Calculated properties

At the r²SCAN level, Ba2NiP (Amm2) shows a magnetic moment per formula unit of 0.00 μB.
According to LAK, Rb2CuCl2Br2 (Cmce) (remark: other calculations of this phase find no net moment) has a net moment of 1.00 μB/formula unit.
At the r²SCAN level, tetragonal Gd₄Co₃Ga₁₆ (P4/mmm, no. 123) shows a net magnetic moment of 0.00 μB per formula unit.
At the r²SCAN+rVV10 level, trigonal HfSnGeS₆ (P312, no. 149) shows a M_tot of 0.00 μB per formula unit.